Q: What does r²SCAN give for AgF3 in Pnma, orthorhombic?
A: The unit cell volume is 248.3 Å³ and the number of atoms in the cell is 16.

Q: What does LDA give for B3 AlP?
A: The unit cell volume (Z = 4) is 160.3 Å³ and the volume per atom is 20.04 Å³.

Q: What does PBE give for GaPSe4 in I-4, tetragonal?
A: The unit cell volume is 334.8 Å³ and the number of atoms in the cell is 12.

Task: estimate the PET-OMAD-S (machine-learned potential) result for ScAg2Mg in Fm-3m, cubic.
Answer: unit-cell volume (16 atoms) 294.5 Å³

Q: What does TPSS give for Sr2BiNbO6 in Pmm2?
A: The volume of the unit cell is 172.6 Å³ and the number of formula units Z is 1.

Task: estimate the PBEsol result for Ga4NPAs2 in R3m, rhombohedral.
Answer: conventional cell volume (hexagonal axes, Z = 3) 458.3 Å³

Q: What does PBEsol give for LiLaAg4Ge4 in P4mm, tetragonal?
A: The unit-cell volume (Z = 1) is 201.4 Å³.

Q: What does r²SCAN give for MgCdI2 in P63/mmc (remark: doubtful: two programs disagree under PBEsol)?
A: The conventional cell volume (8 atoms) is 345.1 Å³.

Q: What does SevenNet-l3i5 (machine-learned potential) give for Na6GeO in P-6m2, hexagonal?
A: The volume of the unit cell (Z = 1) is 177.4 Å³.

Task: estimate the r²SCAN result for Ca2NiAg in Cmcm.
Answer: unit cell volume 390.6 Å³ and number of formula units Z 4

Task: estimate the PET-OMat-S+D3(BJ) (machine-learned potential) result for HfS2 in P63mc.
Answer: cell volume 130.6 Å³ and number of formula units Z 2

Q: What does r2SCAN+D4 give for AcSbTe4 in P4mm, tetragonal?
A: The unit cell volume (Z = 1) is 198.7 Å³.

Task: estimate the HSE06+D3 result for LiI in P-3m1, trigonal.
Answer: unit cell volume (Z = 2) 130.2 Å³

Task: estimate the optPBE-vdW result for Ta6RuCo in Pm-3, cubic.
Answer: volume of the conventional unit cell (Z = 1) 135.4 Å³

Q: What does PBEsol give for SnGeO4 in P-42_1m, tetragonal?
A: The volume of the unit cell (12 atoms) is 129.4 Å³.

Task: estimate the r²SCAN result for chalcopyrite CdGeP2 in I-42d.
Answer: unit cell volume 359.6 Å³ and number of formula units Z 4